Calculated properties

Formula, Space group, Case, Functional, Remark, Result
spinel CdAl2O4, Fd-3m, (311) surface, r²SCAN, -, E_vac − E_VBM 5.9 eV
Lu3AlO6, "R-3, #148", at 300 kelvin, r²SCAN, -, cubic-to-harmonic force ratio in percent at classical thermal displacements 13; percentage contribution of four-phonon processes to the scattering of heat-carrying phonons 2; percentage of lattice thermal conductivity from wave-like tunnelling 4
SrAl2Si2, "Pnma, #62", -, r²SCAN, -, interband ε2 at 3 eV 29; interband ε2 at 5 eV 7.5
Ti2TaZn, "P4/mmm, #123", -, r²SCAN, -, DOS at the Fermi level 0.71 per eV per atom
CoU2O6, "P321, #150", at 300 kelvin, r²SCAN+U, -, lattice thermal conductivity along the a axis 4.4 W m-1 K-1; lattice contribution to the b-axis thermal conductivity 4.4 W m-1 K-1; κ_lat (c axis) 6.3 W m-1 K-1
L12 FePd3, -, "neutral vacant Fe site (VFe), at the Fe-rich extreme", r²SCAN, -, unrelaxed E_form 1.62 eV; change in net magnetic moment -3.6 μ_B
gallium antimonide (GaSb), "R-3m, #166", -1% uniaxial strain parallel to [0001], PET-MAD-S 1.6 (machine-learned potential), -, V/N 29 Å³/atom
MgBeSi2P4 (110), "I-4, #82", "terminated by P over BeSi, from the bulk band edges", r²SCAN, -, E_vac − E_VBM 6.1 eV
Y2RuSn2, C2/m, -, r²SCAN, -, formation energy -0.7 eV atom⁻¹
Ta2PtPd, "Cmmm, #65", +0.5% biaxial strain parallel to (001), PET-OMat-S (machine-learned potential), -, min. optical phonon freq. at Γ (imag. as negative) 61.45 1/cm
C5H5ClN2, "P2_1/c, #14", -, r²SCAN + SOC, -, VB spin splitting 0.00 meV; valence-band spin-splitting coefficient α 0.00 eV Å; magnitude of the conduction-band spin splitting 0.00 meV; conduction band spin splitting parameter αc 0.00 eV Å
Na3ThPu2Se6, "C2/m, #12", -, r²SCAN+rVV10, -, dNN(Th–Se) 2.92 angstrom; dNN(Pu–Se) 2.96 angstrom; dNN(Na–Se) 3.01 angstrom
LiAg3ZrSe4, P-43m, -, LDA+U, -, low-frequency dielectric constant 9
SrPb3S4, "Cmmm, #65", -, r²SCAN+rVV10, -, energy above the convex hull 10 meV per atom; cohesive energy of the solid 4.07 eV atom⁻¹; theoretical density 6.55 g/cc; energy of formation including the spin-orbit interaction -1.028 eV atom⁻¹
Sc2ReRu, "Fm-3m, #225", spin-restricted, r²SCAN, -, formation energy -0.1 eV atom⁻¹
melt-quenched amorphous Si0.72Al0.28O1.86, -, -, r²SCAN+rVV10, a learned potential made the glass, dielectric constant (electronic part) 2.27; zero-frequency dielectric constant 4.72
"melt-quenched amorphous silicon yttrium oxynitride (Y/(Si+Y) = 0.28, N/(N+O) = 0.48)", -, -, r²SCAN+rVV10, a learned potential made the glass; this method failed its lab check; its conductivities tend to be low, Allen-Feldman thermal conductivity at 600 K 1.08 W m-1 K-1
MnGa2AsO8, "Cmmm, #65", -, r²SCAN, -, Curie point 135 K; mean-field estimate of the ordering temperature 174 K; Curie-Weiss temperature θCW 174 K; magnon band width 60 meV
stetindite (cerium(IV) silicate), -, Y on the Ce site (YCe), r²SCAN with HSE06 band edges, further charges may be stable, full width at half maximum of the emission band at 300 K for electron capture at charge 0 0.55 eV
PbSnO3/BaZr0.5Ge0.5O3 heterostructure (substrate: PbSnO3(001)), -, -, a dielectric-dependent hybrid + SOC, this method failed a lab check: barrier for electrons, conduction band offset ΔEc (positive if lower in PbSnO3) 2.210 eV
NbIr3, "P6_3/mmc, #194", -, r²SCAN, -, plasma frequency ωp 5.17 eV; root-mean-square Fermi velocity 6.67 ×10⁵ m/s; figure of merit ρ0λ 12.7 ×10⁻¹⁶ Ω m²; lowest free-carrier plasma energy 4.80 eV; max. plasma freq. 5.85 eV; figure of merit ρλ along the optimal transport axis 9.84 ×10⁻¹⁶ Ω m²
CaNb3S6, "P6_322, #182", -, r²SCAN, -, ρλ along the worst axis 139 ×10⁻¹⁶ Ω m²
antiperovskite Fe3SnN, Pm-3m, -, r²SCAN, -, unscreened Drude plasma energy 3.59 eV; first (lowest) plasmon energy 15.99 eV; percentage of solar radiation absorbed by an opaque slab 43 %; fraction of daylight transmitted by a 10-nm-thick film 20 %; average interband dielectric loss factor ε″ over the 800–2500 nm band 32
CeAu2Al2, "P4/nmm, #129", -, r²SCAN, -, slope of ln(magnetic moment) vs. ln(volume) 0.55; B 101 GPa